DFT results

crystal	symmetry	theory	cell volume V (hexagonal axes, 42 atoms) [Å³]
CsBa2Co2F9 (cesium barium cobalt fluoride)	#160	DFT-r2SCAN	637.6